DFT results

* ScZrTaO6 (P42nm), electrons: r2SCAN with spin–orbit coupling Seebeck coefficient S at T = 900 K and doping concentration 1e+18 cm⁻³ -813 μV/K, Seebeck coefficient S at T = 900 K and doping concentration 1e+19 cm⁻³ -615 μV/K, Seebeck coefficient S at T = 900 K and doping concentration 1e+20 cm⁻³ -417 μV/K, Seebeck coefficient S at T = 900 K and doping concentration 1e+21 cm⁻³ -220 μV/K
* tetragonal Fe$_2$GdSi$_2$ (I4/mmm): DFT (PBEsol) wavenumber of the lowest-lying optical phonon at the Brillouin zone centre (negative if imaginary) 137.9 1/cm
* Ta2VO6 (C2/m): HSE06 hybrid DFT calculated direct band gap 2.57 eV, calculated E$_{gap}$ with SO coupling 2.54 eV
* tetragonal CrFe (P4/nmm): r2SCAN meta-GGA Cr 3d projected DOS at the Fermi level (states/eV per Cr atom) 0.45, Fe 3d projected DOS at the Fermi level (states/eV per Fe atom) 0.56
* fergusonite samarium niobate: r2SCAN meta-GGA vibrational free energy F$_{vib}$ at T = 50 K 66 meV atom⁻¹, vibrational free energy F$_{vib}$ at T = 100 K 65 meV atom⁻¹, vibrational free energy F$_{vib}$ at T = 200 K 55 meV atom⁻¹, vibrational free energy F$_{vib}$ at T = 298 K 38 meV atom⁻¹, vibrational free energy F$_{vib}$ at T = 600 K -51 meV atom⁻¹, vibrational free energy F$_{vib}$ at T = 1000 K -223 meV atom⁻¹
* cubic Ba$_2$O$_6$SeYb (Fm-3m): r2SCAN meta-GGA electron occupation of the 4p subshell per selenium atom 1.7, selenium 4p band centre (filled states only, valence band top at zero) -7.11 eV, electron occupation of the 2p subshell per oxygen atom 4.9, oxygen 2p band centre (filled states only, valence band top at zero) -3.49 eV
* Sr8CuAg2 (Cm): r2SCAN meta-GGA formation enthalpy -0.03 eV per atom
* orthorhombic CrFeHf (Imma): r2SCAN with spin–orbit coupling magnetocrystalline anisotropy constant 2.45 MJ/m³, magnetic hardness parameter 3.83, theoretical maximum energy product 42 kJ/m³, spin magnetisation 0.46 T